Computed values

Q: What does r2SCAN+rVV10 give for AlRbS3 (space group Cc)?
A: The B0 is 20 GPa.

Q: What does SOGGA give for YLaRbKTe4 (space group P2/m) (biaxially strained by +0.8% in the (001) plane)?
A: The lowest ω_opt(Γ) (< 0 if imaginary) is 44.42 cm^-1.

Q: What does r2SCAN+U+rVV10 give for PdMnCs2Br6 (space group Fm-3m)?
A: The T_Curie is 347 K, the magnetic ordering temperature in the mean-field approximation is 629 K, the Weiss temperature is -616 K and the magnon bandwidth W is 192 meV.

Q: What does DFT (r2SCAN) give for ScLi2KCl6 (space group R3)?
A: The n(K 3p) per atom summed over filled states is 6.0, the occupied K 3p band centre relative to the VBM is -10.92 eV, the n(Sc 3d) per atom summed over filled states is 1.5, the n(Cl 3p) per atom summed over filled states is 5.6 and the occupied Cl 3p band centre relative to the VBM is -1.14 eV.

Task: estimate the DFT (PBEsol) result for Co at the Pt position (Co_Pt) in ZnAu2Pt (space group I-4m2) (1 out of 8).
Answer: DOS within ~0.4 eV of EF 0.369 states/eV per atom, degree of spin polarisation around EF -27.09 %, total magnetic moment per cell 1.302 μ_B and largest single-site spin moment (m_max) 1.501 μ_B

Q: What does DFT (r2SCAN) give for AlZnSc (space group P-6m2)?
A: The atomic volume is 17.7 Å³ per atom.

Task: estimate the hybrid DFT (HSE06) result for VAlRbF6 (space group Imma).
Answer: computed Eg 3.55 eV

Q: What does r2SCAN shifted to the HSE06 gap give for ZnCuAcP2 (space group P3m1)?
A: The n∞ is 3.66, the high-frequency dielectric constant is 13.4, the RI at 589 nm is 4.40, the long-wavelength refractive-index anisotropy is 0.139, the birefringence at 589 nm is 0.196 and the lowest photon energy with direct absorption coefficient α_dir ≥ 1 μm⁻¹ is 1.45 eV.

Task: estimate the DFT (r2SCAN) result for Mg2SrBa (space group Fm-3m).
Answer: DOS at EF 0.88 per eV per atom

Q: What does PET-MAD-S 1.6 (machine-learned potential) give for InAlBaPo4 (space group I222)?
A: The shear sound speed (polycrystalline) is 1.311 km s⁻¹ and the θD from elastic constants is 127.4 K.

Q: What does DFT (r2SCAN) give for V3GaO9 (space group C2/c)?
A: The shear elastic modulus is 30.3 GPa, the modulus of elasticity in tension is 73.9 GPa, the Poisson's ratio (μ) is 0.22, the density is 3.12 g/cm3, the bulk modulus is 42.6 GPa and the universal elastic anisotropy index is 0.63.

Q: What does DFT (r2SCAN) give for MgZn3Te4 (space group R3m)?
A: The lowest ω_opt(Γ) (< 0 if imaginary) is 31.99 cm^-1.

Task: estimate the DFT (r2SCAN) result for Ti4InSnN2 (space group P-6m2).
Answer: mean Bader effective charge QB of Ti 1.42 e, mean Bader effective charge QB of In -0.87 e, mean Bader effective charge QB of Sn -0.93 e and mean Bader effective charge QB of N -1.95 e

Q: What does DFT (r2SCAN) give for Al4Cu2LaSi (space group P4/nmm)?
A: The C_abs/V of a small sphere in water (400–700 nm) is 11 μm²/μm³ and the C_abs/V of a small sphere in water (700–1350 nm) is 5.3 μm²/μm³.

Task: estimate the hybrid DFT (HSE06) result for As on the Ge site (As_Ge) in K2GeAs2 (space group Ibam).
Answer: (+1/0) donor level above the valence band 0.80 eV, donor ionization energy (+1/0) 0.77 eV, acceptor ionization energy (0/−1) 1.29 eV and (0/−1) acceptor level below the conduction band 0.29 eV

Q: What does r2SCAN+U and HSE06 give for CrZnSF5 (space group P1)?
A: The max. longitudinal piezo coefficient e is 0.30 C m⁻², the max. longitudinal piezo coefficient d is 8.2 pC/N, the maximum shear piezoelectric charge constant is 12.3 pC/N, the magnitude of the hydrostatic piezoelectric coefficient dh is 10.4 pC/N, the maximum longitudinal piezoelectric voltage coefficient is 192 mV m/N and the maximum k_t² is 2.7 %.

Q: What does r2SCAN+rVV10 give for GaCCl6F (space group P-1)?
A: The ΔHf is -0.99 eV per atom.

Task: estimate the r2SCAN+rVV10 result for amorphous Ag10Ge17Se45S28 (at.%) (remark: a learned potential made the glass; this method failed its lab check; its conductivities tend to be low).
Answer: κ at 300 K in the Allen-Feldman model 0.156 W m-1 K-1 and α(300 K) 0.108 mm²/s

Q: What does r2SCAN+rVV10 give for C12H9ClN2O4S (space group Cc)?
A: The atomic volume is 10.6 Å³ per atom.

Q: What does DFT (r2SCAN) give for Ir2Cu2Ca5O12 (space group P1)?
A: The stiffness coefficient c24 is 6.9 GPa, the stiffness coefficient c25 is 8.2 GPa, the stiffness coefficient c26 is -6.9 GPa, the stiffness coefficient c34 is 6.0 GPa, the stiffness coefficient c35 is -0.1 GPa and the stiffness coefficient c36 is -1.3 GPa.

Task: estimate the r2SCAN+rVV10 result for Ag (100) on Rb2PtC2 (10-10) (remark: this method failed a lab check: work of separation).
Answer: work of separation 0.385 J/m2

Task: estimate the RPA+ on HSE06's orbitals result for H migration by the interstitial mechanism in CdTe (zinc-blende, charge +1) (remark: this method missed its lab check).
Answer: barrier to long-range migration in 3D 0.69 eV

Q: What does r2SCAN+rVV10 give for ZrBi2O5 (space group P2_1/c)?
A: The atomic volume is 14.5 Å³ per atom.

Task: estimate the r2SCAN+rVV10 with HSE06 band edges result for Mg on La's site in KLaS2 (space group R-3m) (in the growth that favours it most).
Answer: defect formation energy of the +3 charge state for EF at the valence band edge -0.69 eV, defect formation energy of the +2 charge state for EF at the valence band edge 0.12 eV, defect formation energy of the +1 charge state for EF at the valence band edge 0.60 eV, defect formation energy of the 0 charge state for EF at the valence band edge 1.52 eV and defect formation energy of the -1 charge state for EF at the valence band edge 2.52 eV

Q: What does r2SCAN+U+rVV10 give for WRb2Br6 (space group C2/m)?
A: The energy offset ΔE to the next same-spin valence band is 0.10 eV.

Task: estimate the hybrid DFT (HSE06) result for Ni6Pt5V (001) (space group Immm) (slab thickness = 11.3 Å).
Answer: computed Eg 0.00 eV

Task: estimate the r2SCAN+SOC result for n-type conduction in HfZn2O4 (space group C2/m).
Answer: Seebeck coefficient at 600 K and a carrier concentration of 1e+18 cm⁻³ -456 μV/K, Seebeck coefficient at 600 K and a carrier concentration of 1e+19 cm⁻³ -262 μV/K and Seebeck coefficient at 600 K and a carrier concentration of 1e+20 cm⁻³ -99 μV/K

Task: estimate the DFT (r2SCAN) result for Ta3GdO9 (space group Pnma).
Answer: energy above the convex hull 10 meV/atom, cohesive energy per atom 7.40 eV per atom, density 9.14 g/cm3 and DFT+SOC formation energy -3.280 eV per atom

Q: What does r2SCAN+rVV10 give for GaBr2 (space group R3c)?
A: The stiffness coefficient c11 is 21.0 GPa, the stiffness coefficient c12 is 8.6 GPa, the stiffness coefficient c13 is 9.0 GPa, the stiffness coefficient c33 is 23.2 GPa, the stiffness coefficient c44 is 3.5 GPa and the stiffness coefficient c14 is 2.5 GPa.

Task: estimate the DFT (r2SCAN) result for Al9MnCa (space group P6_3/mmc) (remark: With all its spins parallel, the crystal lies 42 meV per spin above this order in r2SCAN, which is far more than in the model. So its spins don't follow the model, and none of these values can be relied on).
Answer: avg. spin mag. moment per Mn (own + induced) 1.55 μ_B

Task: estimate the r2SCAN+rVV10 result for Ho2O2Se (0001) on MnPS3 (001).
Answer: work of separation 0.32 J/m2, minimum interfacial distance 3.04 Å and interfacial dipole 0.21 eV

Q: What does DFT (r2SCAN) give for ZnZr5Sb3 (space group P6_3/mcm)?
A: The F_vib(50 K) is 28 meV/atom, the F_vib(100 K) is 25 meV/atom, the F_vib(200 K) is 5 meV/atom, the F_vib(298 K) is -25 meV/atom, the F_vib(600 K) is -162 meV/atom and the F_vib(1000 K) is -403 meV/atom.